{"formula": "SrTl₃", "sg": "P6₃/mmc", "xc": "r²SCAN", "hyperbolic bandwidth [eV]": 0.00, "C* (CIE L*C*h)": 4, "CIE L*": 90, "color coordinate a*": -1, "yellowness (b*)": 4, "smallest principal plasma frequency ħω_p [eV]": 4.79}
{"formula": "Hf2N2Cl", "sg": "P-3m1", "xc": "r2SCAN+rVV10", "volume [Å^3/atom]": 15.3}
{"formula": "RbCu4SeS3", "sg": "P-6m2", "xc": "r²SCAN", "formation energy [eV per atom]": -0.42}
{"formula": "Br₄I₂MoW", "sg": "Pmma", "xc": "r2SCAN+U", "mass density [g/cm3]": 4.94}
{"formula": "diamond cubic Si", "sg": "Fd-3m", "case": "neutral O interstitial, 54-atom cell, from the pure elements", "xc": "SevenNet-l3i5 (machine-learned potential)", "defect formation enthalpy ΔHf [eV]": -1.84}
{"formula": "CaPbO3", "sg": "Ima2", "xc": "r²SCAN", "net spin moment [μB per atom]": 0.00}
{"formula": "BaBiGa", "sg": "P-3m1", "xc": "r2SCAN+rVV10", "mass density [g/cm3]": 6.86, "formation energy with respect to competing phases [meV/atom]": 78, "cohesive energy Ec [eV per atom]": 3.33, "DOS at the Fermi level [per eV per atom]": 0.06}
{"formula": "BrFSn", "sg": "P4/nmm", "xc": "G0W0 with spin-orbit coupling", "calculated Eg [eV]": 3.31}
{"formula": "BFO", "sg": "Pbca", "xc": "HSE06", "calculated Eg [eV]": 11.33}
{"formula": "LiAgIn2Po4", "sg": "I-4", "xc": "r²SCAN", "mass density [g/cm3]": 6.64, "formation energy with respect to competing phases [meV/atom]": 6, "cohesive energy Ec [eV per atom]": 2.63}
{"formula": "IrTaTe₂", "sg": "P3m1", "xc": "r2SCAN+rVV10", "net spin moment [μB per atom]": 0.00}
{"formula": "Rh₂Y", "sg": "Fd-3m", "xc": "PBEsol", "remark": "without LO-TO splitting", "maximum zone-center phonon frequency (no LO-TO splitting) [cm^-1]": 273}